Computed values

formula  symmetry  functional  result
monoclinic KMoO6As  No. 15  HSE06  calculated direct band gap 4.56 eV
tetragonal BeGeP2  No. 122  HSE06  calculated direct band gap 1.90 eV
orthorhombic HfLuRbO4  No. 51  HSEsol  calculated direct band gap 5.73 eV; crystal density 6.81 g/cm^3
monoclinic TlKTe3  No. 15  HSE06  calculated direct band gap 1.31 eV
orthorhombic PdBa2O3  No. 71  HSE06  calculated direct band gap 2.13 eV
trigonal AgGaSe2O6  No. 164  HSE06  calculated direct band gap 4.50 eV
monoclinic Mn2NiCl6  No. 10  r2SCAN+U+rVV10  calculated direct band gap 2.34 eV
orthorhombic Sb2O6S  No. 18  HSE06  calculated direct band gap 5.37 eV
orthorhombic PtBa3Te2  No. 71  HSE06  calculated direct band gap 2.44 eV
delta-aluminum oxyhydroxide  No. 31  HSE06  calculated direct band gap 7.90 eV
orthorhombic lutetium molybdate  -  HSE06  calculated direct band gap 5.55 eV
tetragonal HgLi2O2  No. 139  r2SCAN+rVV10  calculated direct band gap 1.31 eV
monoclinic AuTlS2  No. 14  HSE06  calculated direct band gap 1.01 eV
monoclinic Al2Fe3Si3O12  No. 9  r2SCAN+U  calculated direct band gap 3.20 eV
orthorhombic ScYSe3  No. 63  HSE06  calculated direct band gap 1.40 eV
orthorhombic TiHgK2O4  No. 38  HSE06  calculated direct band gap 3.07 eV; calculated band gap including spin-orbit coupling 2.46 eV